Computed values

Formula  Symmetry  Case  Functional  Result
2H-YCuO2  P63/mmc  +2.4% biaxial strain in the (10-10) plane  MVS  mean electron effective mass 0.72 m_e
tetragonal PdPt9Ti2  P4/mmm, #123  -  r2SCAN  absorption of a small sphere in water (400 to 700 nm) 8.6 μm²/μm³; absorption of a small sphere in water (700 to 1350 nm) 2.9 μm²/μm³